crystal & symmetry & method & result \\
\hline
Mn4Cr3Se8 & R-3m & r2SCAN meta-GGA & distance to the convex hull 76 meV per atom; atomization energy per atom 3.72 eV per atom; density of states at the Fermi level 0.32 per eV per atom; unrenormalised electronic heat capacity coefficient 11.2 mJ/(mol K²); ρ_calc 5.25 g/cm³ \\
CaMg3O4 & Cmmm & r2SCAN meta-GGA & heat capacity at 50 K and constant volume 6.4 J/(mol K); heat capacity at 100 K and constant volume 44.8 J/(mol K); heat capacity at 200 K and constant volume 119.2 J/(mol K); heat capacity at 298 K and constant volume 154.4 J/(mol K); heat capacity at 600 K and constant volume 186.4 J/(mol K); heat capacity at 1000 K and constant volume 194.4 J/(mol K) \\
cubic HfRhCuIn & F-43m, #216 & r2SCAN meta-GGA & distance to the convex hull 47 meV per atom; atomization energy per atom 5.02 eV per atom; density of states at the Fermi level 0.55 per eV per atom; unrenormalised electronic heat capacity coefficient 5.16 mJ/(mol K²); ρ_calc 11.57 g/cm³; DFT+SOC formation energy -0.500 eV per atom \\
Mn2Pd2PtCu2 & C2/m & r2SCAN meta-GGA & distance to the convex hull 66 meV per atom; atomization energy per atom 4.38 eV per atom; density of states at the Fermi level 0.43 per eV per atom; unrenormalised electronic heat capacity coefficient 7.07 mJ/(mol K²); ρ_calc 10.97 g/cm³; DFT+SOC formation energy -0.355 eV per atom \\